We ran r²SCAN+rVV10 on ordered Mg0.5Zn0.5Te (No. 156) and found that its energy of formation is -0.75 eV/atom.